Task: estimate the r2SCAN+rVV10 result for PbBr2 in P-3m1, No. 164.
Answer: ρ 5.78 g/cm³, energy above the lowest-energy combination of other phases 42 meV per atom and cohesive energy 3.04 eV per atom
In experiments on PbBr2 (Pnma), the density is 6.66 g/cm³ (298 K) and the cohesive energy is 167.6 kcal/mol (298 K).

Q: What does mBJ give for zincblende BN (+0.5% biaxial strain in the (001) plane)?
A: The theoretical bandgap is 5.66 eV.
Measurements on unstrained BN (cubic, F-43m) find a band gap of 6.1 eV (single crystal, indirect, absorption onset, reflectance and transmittance).

Task: estimate the r2SCAN+rVV10 result for CsAuBiAs in C2221, No. 20.
Answer: ρ 7.62 g/cm³, energy above the lowest-energy combination of other phases 117 meV per atom and cohesive energy 2.86 eV per atom

Q: What does DFT-HSE06 give for polar orthorhombic HfO2 in Pca21, No. 29?
A: The theoretical minimum direct band gap is 6.308 eV.
In experiments on HfO2 (phase not stated), the smallest direct gap is 5.9 eV.

Task: estimate the DFT-r2SCAN result for Sc2PbH2 in P63/mmc, No. 194.
Answer: atomic volume 15.2 Å³/atom

Task: estimate the r2SCAN+rVV10 result for NaScIn2Cl6 in Fm-3m, No. 225.
Answer: atomic volume 26.5 Å³/atom

Task: estimate the HSE06@PBE result for defect chalcopyrite HgAl2S4.
Answer: theoretical minimum direct band gap 3.287 eV

Q: What does DFT-r2SCAN give for Li7NiMo2O10 in P-1, No. 2 (remark: the magnetic order is undecided)?
A: The site magnetic moment (max.) is 1.61 μ_B, the magnetisation μ0M is 0.13 T and the energy of the lowest non-ferromagnetic order relative to the ferromagnetic state is -1 meV per magnetic atom.